DFT results

crystal & symmetry & case & functional & remark & result & experimental value \\
\hline
6H-SiC(0001) covered by ScNi2 & - & - & DFT-r2SCAN & - & interface energy 1.15 J/m² & - \\
orthorhombic AgCu & Pmma & - & PET-OMAD-S (machine-learned potential) & - & energy of formation 0.10 eV/atom & - \\
rhombohedral W2Mn3Fe & R-3m & - & DFT-r2SCAN & - & mean Bader charge (W) 0.15 e; mean Bader charge (Mn) 0.01 e; mean Bader charge (Fe) -0.32 e & - \\
tetragonal La3Ag2Ga & P4/mmm & - & DFT-r2SCAN & - & magnetisation 0.026 T; spin polarisation at Fermi level 21 % & - \\
monoclinic YP3O9 & P21/m & (100) face, O-terminated, with 5 O beneath & DFT-r2SCAN & - & filled surface states above valence top 0.94 eV; tensile surface stress averaged over directions 0.5 N/m & - \\
monoclinic K2U2HfTe6 & C2/m & - & r2SCAN+rVV10 & - & theoretical whole band gap of the insulating spin 1.57 eV & - \\
BaGa4Al3 & P4/mmm & - & DFT-r2SCAN & - & mean Bader basin volume (Ba) 26.3 Å³; mean Bader basin volume (Ga) 24.5 Å³; mean Bader basin volume (Al) 16.0 Å³ & - \\
rhombohedral Ti4Co3Ir & R-3m & - & DFT-r2SCAN & - & permittivity at 633 nm (ε1) 14; permittivity at 633 nm (ε2) 18 & - \\
trigonal CaAgAu2Al2 & P-3m1 & - & DFT-r2SCAN & - & interband ε2 (3 eV) 8.9; interband ε2 (5 eV) 4.7 & - \\
rhombohedral La3Pd7Cu2 & R-3m & - & DFT-r2SCAN & - & electrons per atom (filled shells, Cu 3d) 9.7; band centre from the Fermi level (filled shells, Cu 3d) -2.78 eV & - \\
monoclinic MgCd2Te3 & Cc & nickel dopant on a magnesium site & r2SCAN+rVV10 with HSE06 band edges & - & emission width at 300 K (hole capture at charge -1) 0.22 eV & - \\
tetragonal CaAg8 & I4/mmm & - & DFT-r2SCAN & - & unscreened plasma energy of free electrons 6.61 eV; least unscreened plasma energy over polarisations 6.48 eV; lowest plasmon 3.60 eV; width of clear window above plasmon 0.00 eV; plasmonic quality −ε1/ε2 at 633 nm 2.7; sunlight absorbed by an opaque piece 15 % & - \\
CsCuInCl6 & C2 & - & r2SCAN + spin-orbit coupling & - & orbital moments (spins along [0.91 0 1], Cu) 0.025 μB; orbital moments (spins along b, Cu) 0.026 μB & - \\
n-butane (C4H10) & - & -3.6% biaxial strain in the (001) plane & SCC-DFTB+LJ (tight binding) & - & hole mass (harmonic mean over directions) 3.755 m_e & - \\
Tl2Te & R-3m & - & HSE06+D3 & - & theoretical band gap 0.00 eV & - \\
monoclinic RbLiZn3O4 & Cm & - & r2SCAN shifted to the HSE06 gap & - & refractive index at 589 nm (at 19° from c) 1.88; refractive index at 589 nm (along b) 1.90; refractive index at 589 nm (at 63° from a) 1.92 & - \\
hexagonal La3MgAlS7 & P63 & vanadium dopant on a magnesium site & r2SCAN with HSE06 band edges & further charges may be stable & unpaired electrons (charge +2) 1; unpaired electrons (charge +1) 2; unpaired electrons (charge 0) 3 & - \\
BaSnO3/KNbO3 on LaScO3(001) & - & - & a dielectric-dependent hybrid + spin-orbit coupling & this method failed a lab check: barrier for electrons & electron barrier from the first layer into the second -0.038 eV & - \\
MoZrTi2O8 & P422 & - & DFT (LDA) & - & density of states within about 0.4 eV of the Fermi level 0.308 states/eV per atom; spin polarisation near the Fermi level 12.27 %; largest spin moment on one atom 1.397 μB & - \\
tetragonal Rh2CuZn & P4/mmm & - & r2SCAN + spin-orbit coupling & - & spin magnetisation 0.21 T & - \\
Ra2SbI & R-3m & - & r2SCAN+rVV10 & - & energy of formation -1.56 eV/atom & - \\
chalcopyrite CuGaS2 & I-42d & - & DD-RSH-CAM & - & theoretical band gap by DD-RSH-CAM 2.80 eV & band gap 2.38 eV (chalcopyrite, 298 K) \\
tetragonal Rh2NiAl & P4/mmm & - & DFT-r2SCAN & - & states at the Fermi level 0.88 per eV per atom & - \\
Y3Ni2Ir7 & R-3m & - & DFT-r2SCAN & - & reflectance (450 nm) 60 %; reflectance (550 nm) 64 %; reflectance (633 nm) 66 %; reflectance (650 nm) 66 % & - \\
tetragonal Hf4GaP & I422 & - & DFT-r2SCAN & - & reflectance (450 nm) 46 %; reflectance (550 nm) 46 %; reflectance (633 nm) 48 %; reflectance (650 nm) 49 % & - \\
tetragonal Ta2NiB2 & P4/mbm & - & DFT-r2SCAN & - & states at the Fermi level 0.46 per eV per atom & - \\
tetragonal Cr2PtCu & P4/mmm & - & HSE12 & - & volume 14.6 Å³/atom & - \\
tetragonal FeIn2O4 & I41/amd & - & r2SCAN+U & - & distance to the next valence band of its spin 1.47 eV & - \\
rhombohedral Nb4VSn2 & R-3m & - & DFT-r2SCAN & - & states at the Fermi level per eV per atom of its element (Nb 4d) 0.66; states at the Fermi level per eV per atom of its element (V 3d) 0.81; states at the Fermi level per eV per atom of its element (Sn 5s) 0.011; states at the Fermi level per eV per atom of its element (Sn 5p) 0.073 & - \\
alpha-GaAsO4 & - & (10-11) face, terminated by a half-occupied layer of Ga, with GaO beneath, from the bulk band edges & DFT-HSE06 & - & surface electron affinity 4.76 eV & - \\
orthorhombic Sc5MgIr6 & Immm & - & DFT-r2SCAN & - & reflectance (450 nm) 34 %; reflectance (550 nm) 57 %; reflectance (633 nm) 65 %; reflectance (650 nm) 66 % & - \\
monoclinic Co4ZnGa11 & P2/m & - & DFT-r2SCAN & - & states at the Fermi level per eV per atom of its element (Co 3d) 0.75; states at the Fermi level per eV per atom of its element (Zn 3d) 0.008; states at the Fermi level per eV per atom of its element (Ga 4s) 0.029; states at the Fermi level per eV per atom of its element (Ga 4p) 0.20 & - \\